AuBa (space group Pnma, orthorhombic) by TM → density of states within about 0.2 eV of the Fermi level 0.646 states/eV per atom
VTiO4 (space group I-4m2, tetragonal) by r²SCAN → density of states within about 0.2 eV of the Fermi level 0.528 states/eV per atom, spin polarisation near the Fermi level 99.97 %, largest spin moment on one atom 1.047 μB
Zr3NbCN3 (space group Pmm2, orthorhombic) by r²SCAN (remark: doubtful: the k-mesh, or the interpolation on it, may be too coarse) → density of states within about 0.2 eV of the Fermi level 0.328 states/eV per atom
NiPt2Zr (space group I4/mmm, tetragonal) by LDA → density of states within about 0.2 eV of the Fermi level 0.514 states/eV per atom, mean Fermi velocity 3.702 10⁵ m/s
ZrGe (space group Cmcm, orthorhombic), under biaxial strain of -1.5% in the (001) plane by SCAN → density of states within about 0.2 eV of the Fermi level 0.307 states/eV per atom, mean Fermi velocity 4.599 10⁵ m/s, energy relative to the unstrained cell 6.241 meV/atom, mean in-plane stress, positive in tension -3.630 GPa
W3Ta2C5 (space group P-6m2) by HSE → density of states within about 0.2 eV of the Fermi level 0.315 states/eV per atom
FeHgO (space group C2/m), spins alternating (010) planes by r2SCAN-L (remark: doubtful: the cells may differ in a second way, such as a distortion that only some of them made, so their differences needn't come from the stated change) → density of states within about 0.2 eV of the Fermi level 0.575 states/eV per atom
W5Ta3 (space group Pmm2, orthorhombic) by r²SCAN → density of states within about 0.2 eV of the Fermi level 0.763 states/eV per atom
SrSi2 (space group R-3m, rhombohedral) by PBEsol+D3(BJ) → density of states within about 0.2 eV of the Fermi level 0.188 states/eV per atom
(100)-oriented ordered W0.75Mo0.25C surface (space group Imm2, orthorhombic), film 5.8 angstroms in thickness by WC → density of states within about 0.2 eV of the Fermi level 0.572 states/eV per atom
Al4BSb5 (space group R3m, rhombohedral) by TASK → density of states within about 0.2 eV of the Fermi level 0.023 states/eV per atom
PtPd5 (space group P-62m, hexagonal) by r2SCAN+SOC → density of states within about 0.2 eV of the Fermi level 1.964 states/eV per atom